Computed values

According to vdW-DF, Ca2MgNP (P4/mmm) has a volume of the conventional unit cell of 98.08 Å³ and a number of atoms in the cell of 5.
At the HSE06 level, Sr2AgAuO4 (C2/m) shows a volume of the conventional unit cell (16 atoms) of 251.5 Å³.
At the r2SCAN level, Hf3SiO8 (Immm) shows a cell volume V of 268.6 Å³ and a number of formula units Z of 2.
At the B1WC level, zinc-blende CdTe shows a cell volume (8 atoms) of 272.0 Å³.
According to HSE06, BaSr3Ti4O12 (P4/mmm) has a volume of the unit cell of 240.2 Å³ and a number of formula units Z of 1.
According to PBEsol, In4Al2AsSb5 (P3m1) has a conventional cell volume of 380.0 Å³ and a number of formula units Z of 1.
At the HSE06 level, orthorhombic Cu2GeSe3 shows a cell volume V of 262.3 Å³ and a number of atoms in the cell of 12.
At the r²SCANh level, SrLu2O4 (Cmcm) shows a conventional cell volume (Z = 4) of 393.1 Å³.
At the PET-MAD-S 1.6 (machine-learned potential) level, NbS (P-6m2) shows a unit-cell volume of 31.59 Å³ and a number of formula units Z of 1.
According to r²SCAN+rVV10, Cs2CuCl4 (Pnma) has a conventional cell volume of 884.0 Å³, a number of formula units Z of 4 and a volume per atom of 31.57 Å³.
At the HSE06 level, NaAgIn2S2Te2 (C2) shows a volume of the unit cell (Z = 2) of 482.4 Å³.
At the PET-OMAD-S (machine-learned potential) level, Hf2GeSiO8 (I-4m2) shows a cell volume V of 266.9 Å³ and a number of formula units Z of 2.
According to r2SCAN, Mn3PtAs (P-4m2) has a unit cell volume of 98.24 Å³ and a number of formula units Z of 1.
According to rev-vdW-DF2, chalcopyrite AgAlTe2 has a conventional cell volume (16 atoms) of 492.3 Å³.
According to LDA, ZnCdC2O6 (R-3) has a cell volume (hexagonal axes) of 301.1 Å³, a number of atoms in the cell of 30 and a volume per atom of 10.04 Å³.
At the r²SCAN+rVV10 level, Na2CuSb (Cmcm) shows a unit cell volume of 382.9 Å³ and a number of formula units Z of 4.
At the r2SCAN level, Ba3MoOSe4 (P4/mmm) shows a cell volume V of 232.2 Å³, a number of atoms in the cell of 9 and a volume per atom of 25.80 Å³.
According to vdW-DF3-opt2, La2Rh3Ge (R-3m) has a volume of the conventional unit cell (hexagonal axes, 18 atoms) of 339.3 Å³.
At the PBEsol level, LiPN2 (I-42d) shows a conventional cell volume of 149.1 Å³ and a number of atoms in the cell of 16.
According to LDA, B2 Mo0.5W0.5 (Pm-3m) has a conventional cell volume (2 atoms) of 30.32 Å³.
At the r2SCAN level, SiGe3S4Se4 (P1) shows a volume of the conventional unit cell of 310.0 Å³, a number of formula units Z of 1 and a volume per atom of 25.84 Å³.
According to MS0, SrPdIn (P-62m) has a conventional cell volume of 223.0 Å³ and a number of atoms in the cell of 9.
At the r2SCAN level, SrAg4As2 (R-3m) shows a unit cell volume (hexagonal axes) of 440.6 Å³, a number of formula units Z of 3 and a volume per atom of 20.98 Å³.
At the r2SCAN level, Rb3AgTe (P63/m) shows a conventional cell volume of 440.1 Å³ and a number of formula units Z of 2.
According to MACE-MPA-0 (machine-learned potential), Ti2CO (R-3m) has a unit-cell volume (hexagonal axes, 12 atoms) of 121.4 Å³ and a volume per atom of 10.11 Å³.
According to PBE0, HfO2 (P42/nmc) has a volume of the conventional unit cell of 66.36 Å³ and a number of atoms in the cell of 6.
According to PBEsol, Ta2CoAl3 (R-3m) has a unit cell volume (hexagonal axes) of 259.1 Å³ and a number of formula units Z of 3.
According to r2SCAN, RaAu2Cl6 (Immm) has a unit cell volume (Z = 2) of 514.9 Å³ and a volume per atom of 28.61 Å³.
According to r2SCAN, Co2VSb (Fm-3m) has a volume of the unit cell (16 atoms) of 214.6 Å³ and a volume per atom of 13.41 Å³.
At the MACE-MPA-0 (machine-learned potential) level, PTaO4 (Cmmm) shows a unit-cell volume (12 atoms) of 123.5 Å³.
According to r²SCAN+U, ZnFe2O4 (Imma) has a cell volume (28 atoms) of 297.9 Å³ and a volume per atom of 10.64 Å³.
According to r2SCAN, omega-Ta (P6/mmm) has a cell volume (3 atoms) of 55.35 Å³.